DFT-r2SCAN gives La₃Ga₃Al₂ [Cmcm] a bare intraband plasma frequency ħω_p of 2.23 eV, a minimum Drude plasma frequency over polarization directions of 1.87 eV, an energy of the lowest-lying plasmon of 12.68 eV, a solar-weighted absorptance of an optically thick sample of 46 %, a T_vis of a 10 nm film of 26 % and a hyperbolic spectral bandwidth Δ(ħω) of 0.00 eV.
DFT-r2SCAN gives ScZrPt₄Si₂ [Amm2] a bare intraband plasma frequency ħω_p of 3.30 eV, a minimum Drude plasma frequency over polarization directions of 2.30 eV, an energy of the lowest-lying plasmon of 18.24 eV, a solar-weighted absorptance of an optically thick sample of 50 %, a T_vis of a 10 nm film of 18 % and a hyperbolic spectral bandwidth Δ(ħω) of 0.00 eV.
DFT-r2SCAN predicts that Re₃N [P6̄m2] has a bare intraband plasma frequency ħω_p of 6.25 eV, a minimum Drude plasma frequency over polarization directions of 5.71 eV, a solar-weighted absorptance of an optically thick sample of 45 %, a T_vis of a 10 nm film of 21 %, a hyperbolic spectral bandwidth Δ(ħω) of 0.00 eV and an avg. Im ε_inter for λ from 800 to 2500 nm of 19.
DFT-r2SCAN predicts that SrCuAl [P4/nmm] has a bare intraband plasma frequency ħω_p of 5.10 eV, a minimum Drude plasma frequency over polarization directions of 3.05 eV, an energy of the lowest-lying plasmon of 11.14 eV, a negative of the ratio of the real to the imaginary part of the permittivity at 633 nm of 0.92, a solar-weighted absorptance of an optically thick sample of 34 % and a T_vis of a 10 nm film of 38 %.
DFT-r2SCAN predicts that La₂IrPtZn₄ [Amm2] has a bare intraband plasma frequency ħω_p of 3.90 eV, a minimum Drude plasma frequency over polarization directions of 3.06 eV, an energy of the lowest-lying plasmon of 12.93 eV, a solar-weighted absorptance of an optically thick sample of 44 %, a T_vis of a 10 nm film of 24 % and a hyperbolic spectral bandwidth Δ(ħω) of 0.00 eV.
DFT-r2SCAN gives Sc5Ga4Al [P4/mmm] a bare intraband plasma frequency ħω_p of 3.54 eV, a minimum Drude plasma frequency over polarization directions of 3.09 eV, an energy of the lowest-lying plasmon of 14.41 eV, a negative of the ratio of the real to the imaginary part of the permittivity at 633 nm of 0.06, a solar-weighted absorptance of an optically thick sample of 42 % and a T_vis of a 10 nm film of 18 %.
r2SCAN+rVV10 predicts that Sr6Sn2NSe [Fm-3m] has a bare intraband plasma frequency ħω_p of 2.16 eV, an energy of the lowest-lying plasmon of 5.29 eV, a solar-weighted absorptance of an optically thick sample of 69 %, a T_vis of a 10 nm film of 42 % and an avg. Im ε_inter for λ from 800 to 2500 nm of 2.9.
DFT-r2SCAN predicts that Ag2Zn7 [Cmcm] has a bare intraband plasma frequency ħω_p of 7.30 eV, a minimum Drude plasma frequency over polarization directions of 6.62 eV, an energy of the lowest-lying plasmon of 11.19 eV, a negative of the ratio of the real to the imaginary part of the permittivity at 633 nm of 0.30, a solar-weighted absorptance of an optically thick sample of 26 % and a T_vis of a 10 nm film of 12 %.
DFT-r2SCAN gives MgZr [P4/nmm] a bare intraband plasma frequency ħω_p of 4.28 eV, a minimum Drude plasma frequency over polarization directions of 3.47 eV, an energy of the lowest-lying plasmon of 13.30 eV, a negative of the ratio of the real to the imaginary part of the permittivity at 633 nm of 0.19, a solar-weighted absorptance of an optically thick sample of 36 % and a T_vis of a 10 nm film of 17 %.
DFT-r2SCAN predicts that ScCu₂In [P6₃/mmc] has a bare intraband plasma frequency ħω_p of 2.80 eV, an energy of the lowest-lying plasmon of 12.87 eV, a negative of the ratio of the real to the imaginary part of the permittivity at 633 nm of 0.04, a solar-weighted absorptance of an optically thick sample of 48 %, a T_vis of a 10 nm film of 27 % and a hyperbolic spectral bandwidth Δ(ħω) of 0.00 eV.
DFT-r2SCAN predicts that HfVP [Pnma] has a bare intraband plasma frequency ħω_p of 2.85 eV, a minimum Drude plasma frequency over polarization directions of 2.66 eV, an energy of the lowest-lying plasmon of 21.03 eV, a solar-weighted absorptance of an optically thick sample of 44 %, a T_vis of a 10 nm film of 23 % and a hyperbolic spectral bandwidth Δ(ħω) of 0.00 eV.
r2SCAN+rVV10 predicts that Po [Pm3̄m] has a bare intraband plasma frequency ħω_p of 10.89 eV, an energy of the lowest-lying plasmon of 5.38 eV, a negative of the ratio of the real to the imaginary part of the permittivity at 633 nm of 17, a solar-weighted absorptance of an optically thick sample of 2 %, a T_vis of a 10 nm film of 33 % and an avg. Im ε_inter for λ from 800 to 2500 nm of 2.0.
DFT-r2SCAN gives Mg4In2Bi [I-42d] a bare intraband plasma frequency ħω_p of 4.05 eV, an energy of the lowest-lying plasmon of 11.46 eV, a negative of the ratio of the real to the imaginary part of the permittivity at 633 nm of 0.97, a solar-weighted absorptance of an optically thick sample of 23 %, a T_vis of a 10 nm film of 19 % and a hyperbolic spectral bandwidth Δ(ħω) of 0.00 eV.
DFT-r2SCAN predicts that Sc₂Rh₂Ga₃ [C2/m] has a bare intraband plasma frequency ħω_p of 3.98 eV, a minimum Drude plasma frequency over polarization directions of 3.48 eV, an energy of the lowest-lying plasmon of 14.92 eV, a negative of the ratio of the real to the imaginary part of the permittivity at 633 nm of 0.09, a solar-weighted absorptance of an optically thick sample of 43 % and a T_vis of a 10 nm film of 31 %.
DFT-r2SCAN gives BaMg₂Rh [Cmcm] a bare intraband plasma frequency ħω_p of 3.65 eV, a minimum Drude plasma frequency over polarization directions of 2.94 eV, an energy of the lowest-lying plasmon of 8.43 eV, a negative of the ratio of the real to the imaginary part of the permittivity at 633 nm of 0.41, a solar-weighted absorptance of an optically thick sample of 41 % and a T_vis of a 10 nm film of 33 %.
DFT-r2SCAN gives Ta₂Nb₆Mo [P1̄] a bare intraband plasma frequency ħω_p of 6.83 eV, a minimum Drude plasma frequency over polarization directions of 6.66 eV, an energy of the lowest-lying plasmon of 10.44 eV, a negative of the ratio of the real to the imaginary part of the permittivity at 633 nm of 0.13, a solar-weighted absorptance of an optically thick sample of 31 % and a T_vis of a 10 nm film of 21 %.
DFT-r2SCAN gives LaCo₆Ge₆ [P6/mmm] a bare intraband plasma frequency ħω_p of 1.85 eV, an energy of the lowest-lying plasmon of 16.78 eV, a solar-weighted absorptance of an optically thick sample of 46 %, a T_vis of a 10 nm film of 23 % and an avg. Im ε_inter for λ from 800 to 2500 nm of 41.
DFT-r2SCAN predicts that BaMg2NiIn [P4/mmm] has a bare intraband plasma frequency ħω_p of 2.71 eV, an energy of the lowest-lying plasmon of 10.28 eV, a solar-weighted absorptance of an optically thick sample of 51 %, a T_vis of a 10 nm film of 20 %, a hyperbolic spectral bandwidth Δ(ħω) of 0.00 eV and an avg. Im ε_inter for λ from 800 to 2500 nm of 16.
r2SCAN+rVV10 predicts that PdGe4 [P4/nbm] has a bare intraband plasma frequency ħω_p of 6.09 eV, a minimum Drude plasma frequency over polarization directions of 5.83 eV, an energy of the lowest-lying plasmon of 17.69 eV, a negative of the ratio of the real to the imaginary part of the permittivity at 633 nm of 0.40, a solar-weighted absorptance of an optically thick sample of 28 % and a T_vis of a 10 nm film of 13 %.
DFT-r2SCAN predicts that Sr₂Rh₃As₄ [P4mm] has a bare intraband plasma frequency ħω_p of 3.17 eV, a minimum Drude plasma frequency over polarization directions of 0.89 eV, an energy of the lowest-lying plasmon of 14.29 eV, a negative of the ratio of the real to the imaginary part of the permittivity at 633 nm of 0.14, a solar-weighted absorptance of an optically thick sample of 47 % and a T_vis of a 10 nm film of 33 %.
DFT-r2SCAN gives Y₃Ir₂Ge₃ [Cmcm] a bare intraband plasma frequency ħω_p of 3.02 eV, a minimum Drude plasma frequency over polarization directions of 2.36 eV, an energy of the lowest-lying plasmon of 16.63 eV, a solar-weighted absorptance of an optically thick sample of 51 %, a T_vis of a 10 nm film of 34 % and a hyperbolic spectral bandwidth Δ(ħω) of 0.00 eV.
DFT-r2SCAN gives Cr₇Se₈ [C2/m] a bare intraband plasma frequency ħω_p of 1.87 eV, a minimum Drude plasma frequency over polarization directions of 1.63 eV, an energy of the lowest-lying plasmon of 20.28 eV, a solar-weighted absorptance of an optically thick sample of 61 %, a T_vis of a 10 nm film of 66 % and a hyperbolic spectral bandwidth Δ(ħω) of 0.00 eV.
DFT-r2SCAN gives PtSeCl [P4₂/mmc] a bare intraband plasma frequency ħω_p of 4.81 eV, a minimum Drude plasma frequency over polarization directions of 0.96 eV, an energy of the lowest-lying plasmon of 6.20 eV, an interband transition threshold of 0.56 eV and a solar-weighted absorptance of an optically thick sample of 53 %.
DFT-r2SCAN predicts that Mg₄Au₂In [R3̄m] has a bare intraband plasma frequency ħω_p of 6.65 eV, a minimum Drude plasma frequency over polarization directions of 5.87 eV, an energy of the lowest-lying plasmon of 9.75 eV, a negative of the ratio of the real to the imaginary part of the permittivity at 633 nm of 0.70, a solar-weighted absorptance of an optically thick sample of 22 % and a T_vis of a 10 nm film of 18 %.
DFT-r2SCAN gives Mg₆ZnAl [P6̄m2] a bare intraband plasma frequency ħω_p of 6.14 eV, a minimum Drude plasma frequency over polarization directions of 5.99 eV, an energy of the lowest-lying plasmon of 11.81 eV, a negative of the ratio of the real to the imaginary part of the permittivity at 633 nm of 1.9, a solar-weighted absorptance of an optically thick sample of 14 % and a T_vis of a 10 nm film of 17 %.
r2SCAN+rVV10 gives Ca₇As₃N₂ [Cmmm] a bare intraband plasma frequency ħω_p of 1.99 eV, a minimum Drude plasma frequency over polarization directions of 1.62 eV, an energy of the lowest-lying plasmon of 6.33 eV, a solar-weighted absorptance of an optically thick sample of 75 %, a T_vis of a 10 nm film of 78 % and a hyperbolic spectral bandwidth Δ(ħω) of 0.05 eV.
DFT-r2SCAN gives Mg₄Ga₂N [I4₁/amd] a bare intraband plasma frequency ħω_p of 3.84 eV, a minimum Drude plasma frequency over polarization directions of 2.05 eV, an energy of the lowest-lying plasmon of 13.36 eV, a solar-weighted absorptance of an optically thick sample of 45 %, a T_vis of a 10 nm film of 15 % and a hyperbolic spectral bandwidth Δ(ħω) of 0.20 eV.
DFT-r2SCAN gives Zr₅TiRh₆ [C2/m] a bare intraband plasma frequency ħω_p of 3.57 eV, a minimum Drude plasma frequency over polarization directions of 2.38 eV, an energy of the lowest-lying plasmon of 12.30 eV, a solar-weighted absorptance of an optically thick sample of 44 %, a T_vis of a 10 nm film of 21 % and a hyperbolic spectral bandwidth Δ(ħω) of 0.00 eV.
DFT-r2SCAN predicts that Y₅NiRu₄ [P4/mmm] has a bare intraband plasma frequency ħω_p of 5.25 eV, a minimum Drude plasma frequency over polarization directions of 5.18 eV, an energy of the lowest-lying plasmon of 11.58 eV, a negative of the ratio of the real to the imaginary part of the permittivity at 633 nm of 0.29, a solar-weighted absorptance of an optically thick sample of 41 % and a T_vis of a 10 nm film of 39 %.
DFT-r2SCAN predicts that Mg₃Au₄Zn₂ [C2/m] has a bare intraband plasma frequency ħω_p of 7.26 eV, a minimum Drude plasma frequency over polarization directions of 6.71 eV, an energy of the lowest-lying plasmon of 9.32 eV, a negative of the ratio of the real to the imaginary part of the permittivity at 633 nm of 1.3, a solar-weighted absorptance of an optically thick sample of 21 % and a T_vis of a 10 nm film of 25 %.
r2SCAN+U predicts that Ba₂FeInO₆ [Fm3̄m] has a bare intraband plasma frequency ħω_p of 1.88 eV, a solar-weighted absorptance of an optically thick sample of 70 %, a T_vis of a 10 nm film of 80 % and an avg. Im ε_inter for λ from 800 to 2500 nm of 9.6.
DFT-r2SCAN gives BaAg₆Sb₂ [P4/mmm] a bare intraband plasma frequency ħω_p of 4.29 eV, an energy of the lowest-lying plasmon of 9.38 eV, a negative of the ratio of the real to the imaginary part of the permittivity at 633 nm of 0.08, a solar-weighted absorptance of an optically thick sample of 47 % and a hyperbolic spectral bandwidth Δ(ħω) of 0.12 eV.